Calculated properties

DFT-r2SCAN run on Sr2Zn3Si (Fmmm) finished: bulk modulus = 45 GPa
r2SCAN+D4 run on tetragonal yttrium oxytelluride (Y₂O₂Te) (I4/mmm, no. 139) finished: bulk modulus = 88 GPa
vdW-DF3-opt2 run on frankdicksonite (barium fluoride) finished: bulk modulus = 60 GPa [measured: bulk modulus = 57 GPa (cubic, polycrystal, 293 K)]
DFT-r2SCAN run on RbPrMn4P4 (P4/mmm) finished: bulk modulus = 48 GPa
SevenNet-0 (machine-learned potential) run on cubic Al₄Rh₄Ir₄CdSc₃ (P-43m, no. 215) finished: bulk modulus = 179 GPa
EAM (force field) run on Pt12CuNi2 (I4/m) finished: bulk modulus = 274 GPa
DFT-r2SCAN run on Ag4Au4Ga (I4/mmm) finished: bulk modulus = 123 GPa
HISS run on tetragonal AlGa₄Pd (I4/mcm, no. 140) finished: bulk modulus = 95 GPa